First-principles data

[AM05] ZrAg₃KSe₄ in P-43m: unit cell volume (Z = 1) = 265.2 Å³
[PBEsol] SiS2 in Pna21: unit cell volume (Z = 4) = 257.5 Å³
[EAM (force field)] ordered Ta₅Mo₀.₅W₀.₅ in P-1: unit cell volume (12 atoms) = 210.8 Å³
[r2SCAN] Zn₂Pd₄Ca₃ in C2/m: unit-cell volume (18 atoms) = 373.7 Å³, volume per atom = 20.76 Å³
[PET-OMat-S (machine-learned potential)] NbTi₅ in Amm2: cell volume = 210.1 Å³, number of atoms in the cell = 12
[LDA] Pb₃Sn₂Si₃ in R3m: unit-cell volume (hexagonal axes) = 643.7 Å³, number of formula units Z = 3, volume per atom = 26.82 Å³
[r2SCAN] MoRu2B in Cmcm: cell volume V (16 atoms) = 192.5 Å³
[revPBE+D3(BJ)] indium monotelluride in C2/m (remark: doubtful: it relaxed to a cell whose proportions differ from the given one's by over 8%): unit cell volume (8 atoms) = 236.7 Å³
[r2SCAN] Na2BaO2 in P-3m1: unit cell volume (Z = 1) = 84.10 Å³
[r2SCAN] ScHf3C4 in Pm-3m: unit cell volume = 100.0 Å³, number of formula units Z = 1, volume per atom = 12.50 Å³
[Stillinger-Weber (force field)] Zn4Se2TeS in Pm: cell volume V = 188.7 Å³, number of formula units Z = 1
[r2SCAN] AlNi₆Co₅ in Immm: unit-cell volume = 259.5 Å³, number of atoms in the cell = 24
[HSE06] CuCd2InS4 in Cm: conventional cell volume = 377.1 Å³, number of atoms in the cell = 16
[CHGNet 0.3.0 (machine-learned potential)] Mo in Im-3m: unit cell volume = 31.82 Å³, number of atoms in the cell = 2, volume per atom = 15.91 Å³
[LDA] PdV₂ in P4/nmm: volume of the conventional unit cell = 78.88 Å³, number of formula units Z = 2
[HSE06] Zn₂GeS₄ in I-4: unit cell volume = 294.4 Å³, number of formula units Z = 2, volume per atom = 21.03 Å³